First-principles data

1. BePb4S3Se2 (space group No. 139): PET-OMAD-S (machine-learned potential) volume of the unit cell (20 atoms) 506.4 Å³
2. Li2TaNbO6 (space group No. 5): MACE-MPA-0 (machine-learned potential) conventional cell volume 252.9 Å³, number of atoms in the cell 20
3. Zn3Te2S (space group No. 156): r2SCAN+rVV10 volume of the conventional unit cell 151.0 Å³, number of atoms in the cell 6
4. Ag2CdHfSe2Te2 (space group Fmm2): r2SCAN+D3(BJ) unit cell volume 963.1 Å³, number of formula units Z 4
5. Au2AgIn (space group I4/mmm): SevenNet-l3i5 (machine-learned potential) volume of the unit cell 152.1 Å³, number of formula units Z 2
6. La2Rh4PdGe3 (space group No. 115): DFT (r2SCAN) volume of the conventional unit cell 186.5 Å³, number of atoms in the cell 10, volume per atom 18.65 Å³
7. La5Ru4P4O6 (space group I4/mmm): DFT (r2SCAN) cell volume 667.3 Å³, number of formula units Z 2
8. CuRu2P2I2 (space group No. 216): PET-MAD-S 1.6 (machine-learned potential) unit-cell volume 1231 Å³, number of atoms in the cell 56
9. Ti3Ir4Al (space group No. 139): DFT (r2SCAN) unit cell volume 233.1 Å³, number of atoms in the cell 16
10. akimotoite (MgSiO3): MACE-MPA-0 (machine-learned potential) unit cell volume (hexagonal axes, Z = 6) 271.3 Å³, volume per atom 9.045 Å³
11. Rb2KEuF6 (space group P21/c): DFT (r2SCAN) unit cell volume 405.2 Å³, number of formula units Z 2
12. Ba2SrTl3S3Cl3 (space group No. 8): DFT (LDA) unit-cell volume 723.2 Å³, number of formula units Z 2, volume per atom 30.13 Å³
13. Cd4TeSe3 (space group No. 215): DFT (r2SCAN) unit cell volume 243.0 Å³, number of formula units Z 1
14. SrIr2 (space group Fd-3m): MACE-MPA-0 (machine-learned potential) conventional cell volume (Z = 8) 465.0 Å³
15. CdZn5Se4TeS (space group No. 143): SevenNet-l3i5 (machine-learned potential) cell volume V 299.5 Å³, number of formula units Z 1
16. ZrTiO3 (space group Pca21): r2SCAN+U unit cell volume (80 atoms) 948.0 Å³, volume per atom 11.85 Å³
17. CoGa2VTe6 (space group No. 166): r2SCAN+rVV10 unit-cell volume (hexagonal axes, 30 atoms) 814.8 Å³
18. Sr2ErPt4Si3 (space group No. 115): PET-OMat-S (machine-learned potential) volume of the conventional unit cell (Z = 1) 202.8 Å³, volume per atom 20.28 Å³
19. Gd2ZnO4 (space group No. 12): DFT (r2SCAN) cell volume 412.2 Å³, number of atoms in the cell 28
20. Mg4SnSi (space group No. 123): MACE-MPA-0 (machine-learned potential) conventional cell volume 142.0 Å³, number of formula units Z 1
21. Ti3Ag4 (space group No. 139): DFT (PBEsol) unit cell volume 230.0 Å³, number of formula units Z 2, volume per atom 16.43 Å³
22. In6P2As3Sb (space group No. 8): GFN1-xTB (tight binding) cell volume 680.6 Å³, number of formula units Z 2
23. TaPdCu (space group P-6m2): r2SCAN+rVV10 cell volume 43.44 Å³, number of formula units Z 1
24. Co3Pd (space group C2/m): DFT (PBEsol) unit cell volume (Z = 4) 185.2 Å³
25. Hg3CdSSe3 (space group No. 160): DFT (r2SCAN) volume of the conventional unit cell (hexagonal axes, 24 atoms) 548.2 Å³
26. Hf2V2SiGe (space group No. 63): MACE-MPA-0 (machine-learned potential) unit-cell volume (24 atoms) 390.8 Å³
27. Ca4Bi2O9 (space group No. 165): r2SCAN+rVV10 volume of the unit cell 428.7 Å³, number of atoms in the cell 30, volume per atom 14.29 Å³
28. Zr4Si5Ge3 (space group No. 8): PW91 cell volume 423.4 Å³, number of formula units Z 2
29. LiAgTe (space group No. 187): DFT (r2SCAN) cell volume 77.99 Å³, number of atoms in the cell 3
30. La2CoSi (space group R3m): PET-OMat-S (machine-learned potential) unit-cell volume (hexagonal axes) 340.0 Å³, number of atoms in the cell 12
31. GeSi3 (space group No. 156): SevenNet-0 (machine-learned potential) volume of the conventional unit cell 85.12 Å³, number of atoms in the cell 4
32. TiV15O24 (space group P1): r2SCAN+U unit-cell volume 406.8 Å³, number of formula units Z 1, volume per atom 10.17 Å³